Computed values

Within r²SCAN, ScPdZnGa intermetallic [F-43m, #216] is found to have an interband ε2 at 3 eV of 8.8 and an interband ε2 at 5 eV of 13. the europium magnesium antimonide EuMg2Sb2 [P-3m1, #164] (at 300 K) was studied in r2SCAN+rVV10, where its frequency below which phonons contribute 50% of κL equals 54 cm⁻¹ and its frequency below which phonons contribute 90% of κL equals 94 cm⁻¹. a film of In(101) on rock salt-structured VC(001) was studied in r2SCAN+rVV10, where its work of separation equals 1.25 J m⁻², its adhesion energy Wad (capped at twice the metal's surface energy) equals 1.03 J m⁻², its angle of contact equals 0 ° and its interfacial distance equals 2.47 angstrom. the barium mercury palladium oxide Ba2Hg3Pd7O14 [C2/m, #12] was studied in r²SCAN, where its spin contribution to the total magnetic moment with SOC equals 0.26 μB per formula unit.